{"formula": "Cu2HgSnSeS3", "sg": "#8", "case": "conduction electrons", "xc": "r2SCAN+SOC", "remark": "The undoped crystal's own electrons and holes change the coefficient by 10 μV/K or more up to 10¹⁸ per cm³ at 300 K, up to 10¹⁹ at 600 K and up to 10¹⁹ at 900 K, and the second set's often at heavier doping and lower temperature too. Those values hang on the gap, and on giving electrons and holes the same relaxation time. r2SCAN usually makes a gap too narrow. HSE06 gives these bands a gap of 0.62 eV", "highest power factor over relaxation time (300 K) [×10¹⁰ W/(m K² s)]": 1.9, "highest power factor over relaxation time (600 K) [×10¹⁰ W/(m K² s)]": 7.8, "highest power factor over relaxation time (900 K) [×10¹⁰ W/(m K² s)]": 17}
{"formula": "BaUSi2O8", "sg": "#63", "case": "positive charge carriers (holes)", "xc": "r2SCAN+SOC", "remark": "The holes are so heavy that they may hop rather than move in bands, which the calculation assumes", "highest power factor over relaxation time (300 K) [×10¹⁰ W/(m K² s)]": 6.6, "highest power factor over relaxation time (600 K) [×10¹⁰ W/(m K² s)]": 6.7, "highest power factor over relaxation time (900 K) [×10¹⁰ W/(m K² s)]": 5.9}
{"formula": "Mg4Se3S", "sg": "R3m", "case": "electrons", "xc": "r2SCAN+SOC", "highest power factor over relaxation time (with a coefficient of at least 100 microvolt per K, 300 K) [×10¹⁰ W/(m K² s)]": 2.0, "highest power factor over relaxation time (with a coefficient of at least 100 microvolt per K, 600 K) [×10¹⁰ W/(m K² s)]": 5.7}
{"formula": "ferrielectric CuInP2S6", "case": "positive charge carriers (holes)", "xc": "HSE06+SOC", "highest power factor over relaxation time (300 K) [×10¹⁰ W/(m K² s)]": 29, "highest power factor over relaxation time (600 K) [×10¹⁰ W/(m K² s)]": 48, "highest power factor over relaxation time (900 K) [×10¹⁰ W/(m K² s)]": 53}